Crystal & Symmetry & Functional & Mean interatomic distance between tellurium and its 4 nearest neighbouring atoms [Å] \\
\hline
Na2Cs2PoTe & Imma & HSE06 hybrid DFT & 3.178 \\